Calculated properties

Compound  Symmetry  Functional  Result  observed
Li2PaF6  P-31m  r²SCAN shifted to the HSE06 gap  n(0) 1.51; ion-clamped dielectric constant 2.28; n at 589 nm 1.52; Δn(λ → ∞) 0.010; refractive-index anisotropy at 589 nm 0.010; V-number 73  -
rhombohedral Ti3V2Sb(PO4)6  R3  r²SCAN+U shifted to the HSE06 gap  n(0) 1.91; ion-clamped dielectric constant 3.64; n at 589 nm 2.01; Δn(λ → ∞) 0.052; refractive-index anisotropy at 589 nm 0.315; absorption threshold for vertical transitions at α = 1 μm⁻¹ 1.67 eV  -
monoclinic CaFeP2O7  P2_1/c  r²SCAN+U shifted to the HSE06 gap  n(0) 1.68; ion-clamped dielectric constant 2.83; n at 589 nm 1.70; Δn(λ → ∞) 0.022; refractive-index anisotropy at 589 nm 0.022; V-number 64  -
rhombohedral Rb4Ac3PuS8  R-3m  r²SCAN+rVV10 shifted to the HSE06 gap  n(0) 1.99; ion-clamped dielectric constant 3.95; n at 589 nm 2.04; Δn(λ → ∞) 0.093; refractive-index anisotropy at 589 nm 0.110; V-number 24  -
C11H16Cl2N2OPdS  P-1  r²SCAN+rVV10 shifted to the HSE06 gap  n(0) 1.83; ion-clamped dielectric constant 3.36; n at 589 nm 1.89; Δn(λ → ∞) 0.177; refractive-index anisotropy at 589 nm 0.212; V-number 19  -
Rb2Np2O7  Imma  r²SCAN shifted to the HSE06 gap  n(0) 1.99; ion-clamped dielectric constant 3.95; n at 589 nm 2.05; Δn(λ → ∞) 0.036; refractive-index anisotropy at 589 nm 0.035; V-number 23  -
Sr2CaNpO6  P21/c  r²SCAN shifted to the HSE06 gap  n(0) 1.91; ion-clamped dielectric constant 3.66; n at 589 nm 1.95; Δn(λ → ∞) 0.016; refractive-index anisotropy at 589 nm 0.016; V-number 38  -
triclinic C10H4ClMnO4S  P-1  r²SCAN+rVV10 shifted to the HSE06 gap  n(0) 1.92; ion-clamped dielectric constant 3.70; n at 589 nm 1.99; Δn(λ → ∞) 0.304; refractive-index anisotropy at 589 nm 0.348; V-number 18  -
triclinic La2MgMoO6  P-1  r²SCAN+U shifted to the HSE06 gap  n(0) 2.20; ion-clamped dielectric constant 4.85; n at 589 nm 2.28; Δn(λ → ∞) 0.089; refractive-index anisotropy at 589 nm 0.108; absorption threshold for vertical transitions at α = 1 μm⁻¹ 3.46 eV  -
monoclinic SbP5  Cm  r²SCAN+rVV10 shifted to the HSE06 gap  n(0) 3.46; ion-clamped dielectric constant 12.0; n at 589 nm 3.67; Δn(λ → ∞) 0.318; refractive-index anisotropy at 589 nm 0.945; absorption threshold for vertical transitions at α = 1 μm⁻¹ 1.35 eV  -
monoclinic Cs2PrBiS4  P2/m  r²SCAN+rVV10 shifted to the HSE06 gap  n(0) 2.44; ion-clamped dielectric constant 5.96; n at 589 nm 2.63; Δn(λ → ∞) 0.157; refractive-index anisotropy at 589 nm 0.226; V-number 9.5  -
triclinic C11H9ClN2O2  P-1  r²SCAN+rVV10 shifted to the HSE06 gap  n(0) 1.82; ion-clamped dielectric constant 3.31; n at 589 nm 1.88; Δn(λ → ∞) 0.542; refractive-index anisotropy at 589 nm 0.633; V-number 17  -
C13H9ClOS  P21  r²SCAN+rVV10 shifted to the HSE06 gap  n(0) 1.95; ion-clamped dielectric constant 3.82; n at 589 nm 2.09; Δn(λ → ∞) 0.002; refractive-index anisotropy at 589 nm 0.091; V-number 7.0  -
monoclinic Rb2NaNpS4  P2/m  r²SCAN+rVV10 shifted to the HSE06 gap  n(0) 2.30; ion-clamped dielectric constant 5.27; n at 589 nm 3.45; Δn(λ → ∞) 0.348; refractive-index anisotropy at 589 nm 2.555; absorption threshold for vertical transitions at α = 1 μm⁻¹ 1.87 eV  -
rhombohedral CaFe2SnO6  R3  r²SCAN+U shifted to the HSE06 gap  n(0) 2.12; ion-clamped dielectric constant 4.48; n at 589 nm 2.20; Δn(λ → ∞) 0.057; refractive-index anisotropy at 589 nm 0.063; V-number 17  -
monoclinic Hg(BF4)Cl  C2/m  r²SCAN+rVV10 shifted to the HSE06 gap  n(0) 1.62; ion-clamped dielectric constant 2.61; n at 589 nm 1.64; Δn(λ → ∞) 0.191; refractive-index anisotropy at 589 nm 0.214; V-number 34  -
tetragonal Hf3Ni4Bi4  I-42m  r²SCAN shifted to the HSE06 gap  n(0) 4.45; ion-clamped dielectric constant 19.8; n at 589 nm 5.34; Δn(λ → ∞) 0.064; refractive-index anisotropy at 589 nm 0.479; absorption threshold for vertical transitions at α = 1 μm⁻¹ 1.23 eV  -
monoclinic Rb2LaCeSe4  P2/m  r²SCAN+rVV10 shifted to the HSE06 gap  n(0) 2.06; ion-clamped dielectric constant 4.26; n at 589 nm 2.13; Δn(λ → ∞) 0.095; refractive-index anisotropy at 589 nm 0.112; V-number 22  -
La2TiNbN5  Cmc21  r²SCAN shifted to the HSE06 gap  n(0) 3.01; ion-clamped dielectric constant 9.07; n at 589 nm 3.37; Δn(λ → ∞) 0.256; refractive-index anisotropy at 589 nm 0.427; absorption threshold for vertical transitions at α = 1 μm⁻¹ 1.51 eV  -
monoclinic Na2Ca3PaS6  C2/m  r²SCAN shifted to the HSE06 gap  n(0) 2.11; ion-clamped dielectric constant 4.46; n at 589 nm 2.20; Δn(λ → ∞) 0.038; refractive-index anisotropy at 589 nm 0.055; absorption threshold for vertical transitions at α = 1 μm⁻¹ 2.32 eV  -
orthorhombic TlAuUS3  Cmcm  r²SCAN+rVV10 shifted to the HSE06 gap  n(0) 2.86; ion-clamped dielectric constant 8.15; n at 589 nm 3.13; Δn(λ → ∞) 0.135; refractive-index anisotropy at 589 nm 0.262; absorption threshold for vertical transitions at α = 1 μm⁻¹ 1.71 eV  -
triclinic LaCuFeO4(O2)  P1  r²SCAN+U shifted to the HSE06 gap  n(0) 2.23; ion-clamped dielectric constant 4.96; n at 589 nm 2.55; Δn(λ → ∞) 0.323; refractive-index anisotropy at 589 nm 0.560; absorption threshold for vertical transitions at α = 1 μm⁻¹ 2.35 eV  -
rhombohedral CsKRe2O8  R-3m  r²SCAN shifted to the HSE06 gap  n(0) 1.79; ion-clamped dielectric constant 3.19; n at 589 nm 1.82; Δn(λ → ∞) 0.007; refractive-index anisotropy at 589 nm 0.008; V-number 34  -
BiAsO4  I41/amd  r²SCAN shifted to the HSE06 gap+SOC  n(0) 2.10; ion-clamped dielectric constant 4.42; n at 589 nm 2.17; Δn(λ → ∞) 0.087; refractive-index anisotropy at 589 nm 0.085; V-number 21  BiAsO4 (β, I41/a): refractive index 2.2 (at 589 nm, only one index listed)
Li3CoGa3O8  R-3m  r²SCAN+U shifted to the HSE06 gap  n(0) 2.03; ion-clamped dielectric constant 4.12; n at 589 nm 2.11; Δn(λ → ∞) 0.159; refractive-index anisotropy at 589 nm 0.188; V-number 16  -
triclinic C12H18Fe3N4O18  P-1  r²SCAN+U+rVV10 shifted to the HSE06 gap  n(0) 1.82; ion-clamped dielectric constant 3.33; n at 589 nm 1.59; Δn(λ → ∞) 0.477; refractive-index anisotropy at 589 nm 0.661; absorption threshold for vertical transitions at α = 1 μm⁻¹ 1.56 eV  -
orthorhombic KHgI3  Pna2_1  r²SCAN+rVV10 shifted to the HSE06 gap  n(0) 2.09; ion-clamped dielectric constant 4.37; n at 589 nm 2.22; Δn(λ → ∞) 0.105; refractive-index anisotropy at 589 nm 0.133; V-number 9.2  -
orthorhombic NiScGaO4  Imma  r²SCAN+U shifted to the HSE06 gap  n(0) 1.97; ion-clamped dielectric constant 3.88; n at 589 nm 2.01; Δn(λ → ∞) 0.033; refractive-index anisotropy at 589 nm 0.035; V-number 36  -
monoclinic Ba2PoO5  C2/c  r²SCAN shifted to the HSE06 gap  n(0) 2.05; ion-clamped dielectric constant 4.19; n at 589 nm 2.14; Δn(λ → ∞) 0.017; refractive-index anisotropy at 589 nm 0.028; V-number 13  -
orthorhombic Gd2SnS5  Pbam  r²SCAN shifted to the HSE06 gap  n(0) 2.92; ion-clamped dielectric constant 8.54; n at 589 nm 3.27; Δn(λ → ∞) 0.097; refractive-index anisotropy at 589 nm 0.211; absorption threshold for vertical transitions at α = 1 μm⁻¹ 1.24 eV  -
hexagonal SrGa3Al9O19  P6_3/mmc  r²SCAN shifted to the HSE06 gap  n(0) 1.75; ion-clamped dielectric constant 3.08; n at 589 nm 1.77; Δn(λ → ∞) 0.012; refractive-index anisotropy at 589 nm 0.012; V-number 68  -
Ga2SnCl8  C2/m  r²SCAN+rVV10 shifted to the HSE06 gap  n(0) 1.86; ion-clamped dielectric constant 3.46; n at 589 nm 1.91; Δn(λ → ∞) 0.094; refractive-index anisotropy at 589 nm 0.103; V-number 23  -